According to r²SCAN, RbF·H2O (Pnma) has a vibrational free energy (50 K) of 150 meV/atom, a vibrational free energy (100 K) of 146 meV/atom, a vibrational free energy (200 K) of 131 meV/atom, a vibrational free energy (298 K) of 110 meV/atom, a vibrational free energy (600 K) of 13 meV/atom and a vibrational free energy (1000 K) of -160 meV/atom.

According to r2SCAN+SOC, electrons in BaVO3Cl (Pnma) has a Seebeck coefficient at 600 K (doping 1e+18 per cm³) of -727 μV/K, a Seebeck coefficient at 600 K (doping 1e+19 per cm³) of -528 μV/K, a Seebeck coefficient at 600 K (doping 1e+20 per cm³) of -331 μV/K and a Seebeck coefficient at 600 K (doping 1e+21 per cm³) of -137 μV/K.

At the r²SCAN level, monoclinic Ga3Sn4 (C2/m) shows an interband ε2 (3 eV) of 3.3 and an interband ε2 (5 eV) of 3.5.

At the PBEsol, with the gap widened to HSE06's level, tetragonal Ga2SiTe (I-42d) shows an electronic permittivity with the gap widened to HSE06's of 12.1 and a static permittivity with the gap widened to HSE06's of 14.5.

At the r2SCAN+rVV10 level, cubic Fr2CaSnCl6 (Fm-3m) shows a nearest neighbours (Ca–Cl) of 2.69 Å, a nearest neighbours (Sn–Cl) of 2.79 Å and a nearest neighbours (Fr–Cl) of 3.87 Å.

According to r2SCAN shifted to the HSE06 gap+SOC, tetragonal Cs4PtTe (P4/mmm) has a calculated onset above band gap of 0.41 eV, an onset of direct absorption at 10 per μm of 3.09 eV, a direct absorption at 589 nm of 0.93 per μm and an efficiency of an ideal solar cell 0.5 μm thick by direct absorption of 17.1 %.

According to r²SCAN, orthorhombic Ti2GaB2 (Cmmm) has a nearest neighbours (B–B) of 1.74 Å, a nearest neighbours (Ti–B) of 2.33 Å and a nearest neighbours (Ga–B) of 2.36 Å.

At the r²SCAN level, orthorhombic CaLaB (Cmcm) shows a density of 3.72 g/cm³.

According to r2SCAN+rVV10 shifted to the HSE06 gap, SrGe3Cl8 (Cm) has a refractive index at 589 nm (at 27° from a) of 1.99, a refractive index at 589 nm (at 11° from c) of 2.09 and a refractive index at 589 nm (along b) of 2.43.

According to rVV10, I substituting for Se in HfTaS2Se2 (P-3m1) (1 in 8) has a density of states within about 0.4 eV of the Fermi level of 0.347 states/eV per atom.

At the r²SCAN level, rhombohedral NaTmS2 (R-3m) shows a quadrupole coupling size (S) of 0.084 MHz and a highest NQR line (S) of 0.042 MHz.

According to r²SCAN, monoclinic AgCuGaF6 (C2/c) has a rms displacement along one axis at 0 K (Ag) of 0.048 Å, a rms displacement along one axis at 0 K (Cu) of 0.047 Å, a rms displacement along one axis at 0 K (Ga) of 0.043 Å and a rms displacement along one axis at 0 K (F) of 0.068 Å.